DFT results

Crystal	Symmetry	Case	Functional	Remark	Result
Tl4SBrF	P21/m	-	r²SCAN+rVV10	-	energy above the convex hull 50 meV/atom; atomization energy per atom 3.07 eV/atom; calculated density 8.04 g/cm³; E$_{form}$ (SOC) -0.867 eV/atom
Cu$_3$AuS$_2$	P1, no. 1	-	r2SCAN meta-GGA	-	m*$_h$ (24° off [1$\bar{1}$0]) 0.29 m_0; m*$_h$ (15° off [110]) 0.87 m_0; hole mass 11° off the c-axis 1.6 m_0
Tl$_2$SrZrSe$_4$	P2/m, no. 10	-	r²SCAN+rVV10	-	Zr–Se nearest-neighbor distance 2.68 Å; Sr–Se nearest-neighbor distance 3.01 Å; Tl–Se nearest-neighbor distance 3.15 Å
Fe$_2$NiCuN	P4/mmm, no. 123	-	r2SCAN meta-GGA	-	site-resolved magnetic moment (Fe) 2.57 μ_B; site-resolved magnetic moment (Ni) 0.34 μ_B; site-resolved magnetic moment (Cu) 0.06 μ_B; site-resolved magnetic moment (N) 0.05 μ_B
AgCuAl2	P63mc	on the lattice of IrCuAl2	HSE12s	-	theoretical band gap E$_g$ 0.00 eV
SbP	Fm-3m	(331) surface	r2SCAN meta-GGA	perhaps lowered by a distortion	specific surface energy 0.28 J/m^2
La$_5$Pb$_3$Se	P6$_3$/mcm, no. 193	-	r2SCAN meta-GGA	-	Curie temperature 100 K; magnetic ordering temperature in the mean-field approximation 148 K; Curie–Weiss temperature 148 K; bandwidth of the spin-wave dispersion 278 meV
TiSi$_3$C$_4$	P3m1, no. 156	+0.8% uniaxial strain along [0001]	DFT-LDA	-	theoretical band gap E$_g$ 0.89 eV
Ba8Ni2Au	C2/m	-	r2SCAN meta-GGA	-	shear modulus of elasticity 6.0 GPa; modulus of elasticity in tension 15.8 GPa; Poisson ratio 0.31; calculated density 4.39 g/cm³; bulk modulus −V(∂P/∂V) 13.1 GPa; Ranganathan–Ostoja-Starzewski anisotropy index 1.4
WCo$_7$	P$\bar{6}$m2, no. 187	-	r2SCAN meta-GGA	-	phonon cutoff frequency 295 cm^-1; centroid of the phonon DOS 195 cm^-1; T$_D$ derived from the average phonon frequency 375 K; maximum phonon gap width Δω$_{max}$ 0 cm^-1; E$_{ZPE}$ 36.3 meV/atom; specific heat c$_v$ at 298 K 0.309 kJ/(kg K)
HgCdS$_2$ (01$\bar{1}$8)	R3m, no. 160	CdS (out of HgCdS$_2$) termination above HgCdS$_2$, from the bulk band edges	r²SCAN+rVV10	-	surface EA 5.69 eV
Bi$_2$OS$_2$	P4/nmm, no. 129	Ho at the Bi position, site 2c at 0.25 0.25 0.09, in the growth that favours it most	r²SCAN+rVV10 with HSE06 band edges	-	formation energy at the VBM for charge state 0 0.47 eV